First-principles data

Formula, Space group, Functional, Result
monoclinic BeFHO, "C2, no. 5", r2SCAN meta-GGA, unit-cell volume 147.5 Å³; number of atoms in the cell 16
tetragonal CdPbSe2, "P-4m2, no. 115", r2SCAN meta-GGA, volume of the conventional unit cell 136.5 Å³; number of formula units Z 1
monoclinic MnMoO4·H2O, "C2/c, no. 15", r²SCAN+U+rVV10, volume of the conventional unit cell 439.9 Å³; number of formula units Z 4
tetragonal Ca5Ge2Sb, "I4/mcm, no. 140", r2SCAN meta-GGA, volume of the conventional unit cell 899.5 Å³; number of formula units Z 4
HZO (HfZrO4), "Pm, no. 6", r2SCAN meta-GGA, cell volume (6 atoms) 67.68 Å³
tetragonal HfO8TiZr2, "P-42m, no. 111", MACE-MPA-0 (machine-learned potential), conventional cell volume (12 atoms) 134.3 Å³
rhombohedral BaO8P2Sr2, "R-3m, no. 166", r2SCAN meta-GGA, "unit-cell volume (hexagonal axes, Z = 3) 520.6 Å³"
tetragonal Co3Si5Ta, "I-4m2, no. 119", r2SCAN meta-GGA, unit cell volume (18 atoms) 240.8 Å³
ScInN2, C2/m, r2SCAN meta-GGA, unit cell volume 192.3 Å³; number of formula units Z 4
Y4InS3, I4/mmm, DFT (PBEsol), volume of the unit cell (16 atoms) 360.1 Å³
rhombohedral Cd2Hg2MgSe5, "R3m, no. 160", r2SCAN meta-GGA, "unit-cell volume (hexagonal axes, 30 atoms) 859.7 Å³"
tetragonal Cl2CsLi, "P4/nmm, no. 129", SevenNet-0 (machine-learned potential), unit cell volume (8 atoms) 235.0 Å³
orthorhombic Ag3Au, "Cmmm, no. 65", DFT-LDA, unit cell volume (8 atoms) 129.7 Å³
sphalerite (zinc(II) sulfide), -, MACE-MPA-0 (machine-learned potential), conventional cell volume 161.7 Å³; number of formula units Z 4
monoclinic AgRuS3, "P2_1, no. 4", r²SCAN+rVV10, cell volume V (Z = 16) 1334 Å³
SnGe4S3Te2, I4mm, PET-MAD-S 1.6 (machine-learned potential), volume of the conventional unit cell 494.6 Å³; number of formula units Z 2
tetragonal magnesium orthotitanate, -, DFT (PBEsol), volume of the conventional unit cell (28 atoms) 301.2 Å³
hexagonal tin monotelluride (SnTe), "P6_3/mmc, no. 194", DFT-LDA, volume of the conventional unit cell 124.4 Å³; number of atoms in the cell 4; volume per atom 31.10 Å³
orthorhombic copper germanium telluride (Cu2GeTe3), "Cmc2_1, no. 36", MACE-MPA-0 (machine-learned potential), volume of the unit cell (24 atoms) 666.4 Å³
orthorhombic B3CoMo3, "Cmcm, no. 63", r2SCAN meta-GGA, volume of the unit cell 285.0 Å³; number of atoms in the cell 28
tetragonal Bi2GdNi, "P4/nmm, no. 129", DFT (PBEsol), volume of the conventional unit cell (8 atoms) 187.6 Å³; volume per atom 23.44 Å³
rhombohedral HfN3Y2, "R-3m, no. 166", r2SCAN meta-GGA, cell volume V (hexagonal axes) 1692 Å³; number of formula units Z 21
orthorhombic C7Hf3Nb2Ti2, "Imm2, no. 44", DFT (PBEsol), unit cell volume (28 atoms) 313.9 Å³; volume per atom 11.21 Å³
orthorhombic B4Fe2Mn, "Immm, no. 71", MACE-MPA-0 (machine-learned potential), unit cell volume (14 atoms) 102.8 Å³; volume per atom 7.345 Å³